{"formula": "(NO)(PF6)", "sg": "R3m", "xc": "r2SCAN+rVV10", "unit-cell volume (hexagonal axes) [Å³]": 315.6, "number of atoms in the cell": 27}